Computed values

| formula | space group | expt. | theory | remark | E_f [eV atom⁻¹] |
|---|---|---|---|---|---|
| Zr4NbIn3 | I4/mcm | - | r2SCAN | - | -0.32 |
| Ba2Pb2Cu2TaO8Cl | P4/mmm | - | r2SCAN | - | -2.12 |
| SbNbO4 | No. 36 | - | r2SCAN | - | -2.25 |
| PdSn | No. 63 | - | HSE06 | - | -0.59 |
| RbIO3 | Pmn21 | - | MS1 | doubtful: it includes the strain energy of another functional's geometry | -1.06 |
| BaMg3AgIn | No. 187 | - | r2SCAN | - | -0.23 |
| La4GeTe3 | Cmmm | - | r2SCAN+rVV10 | - | -1.71 |
| K2MgTe2 | Ibam | - | r2SCAN+SOC | - | -1.24 |
| Nb12IrSn3 | No. 47 | - | r2SCAN | - | -0.28 |
| Ni3RhPt4 | No. 139 | - | r2SCAN | - | -0.10 |
| AlGa3GeAs2Se | Cm | - | PBEsol | - | -0.31 |
| W3Ti | No. 123 | - | PET-OMAD-S (machine-learned potential) | - | -0.04 |
| NiTe7O15 | No. 1 | - | r2SCAN+rVV10 | - | -1.05 |
| BaSrMnO4 | I4mm | - | vdW-DF | doubtful: it includes the strain energy of another functional's geometry | -2.77 |
| ZrTa3C4 | No. 221 | - | r2SCAN | - | -0.77 |
| Mg2ScNbO6 | No. 146 | - | WC | doubtful: it includes the strain energy of another functional's geometry | -3.08 |
| Ca2SrZr2O7 | No. 139 | - | r2SCAN | doubtful: two programs disagree under PBEsol | -3.42 |
| LaB2C | No. 166 | - | PBEsol | - | -0.45 |
| PaOCl2 | No. 55 | - | r2SCAN | - | -2.86 |
| MoIrCo | No. 11 | - | LDA | doubtful: it includes the strain energy of another functional's geometry | -0.22 |
| SrTeSe3 | No. 62 | - | r2SCAN+rVV10 | - | -0.97 |
| Ge3S3SeTe2 | No. 157 | - | rev-vdW-DF2 | - | -0.13 |
| V2Ni | No. 136 | - | r2SCAN | - | -0.18 |
| Cs2KMnF6 | No. 225 | - | SCAN | - | -3.06 |
| La2In2Ga | No. 12 | - | r2SCAN | - | -0.66 |
| AuScS2 | C2/m | - | r2SCAN | - | -1.31 |
| HfSiC2 | No. 160 | - | LDA | - | 0.00 |
| Y4SiAsSe2 | No. 10 | - | r2SCAN | - | -1.77 |
| Ag15Al4Sn | No. 123 | - | r2SCAN | - | 0.00 |
| sodium hydroselenide (NaHSe) | No. 166 | NaHSe (phase not stated): formation enthalpy -27.8 kcal/mol (298 K) | PBEsol+D3 | - | -0.69 |
| C49 zirconium disilicide | - | formation enthalpy -159.4 kJ/mol (orthorhombic, 298 K) | SCAN | - | -0.64 |
| In2AlAs3 | Cm | - | SevenNet-0 (machine-learned potential) | - | -0.31 |